Calculated properties

- tetragonal CoPtSi₄ (space group P4/mmm), at 3 GPa: PBEsol resistivity from phonons at 300 K (in the basal plane) 12.30 μΩ cm, resistivity from phonons at 300 K (along c) 17.27 μΩ cm, electron-phonon coupling constant λ 0.329, electrons' mean free path at 300 K 12.99 nm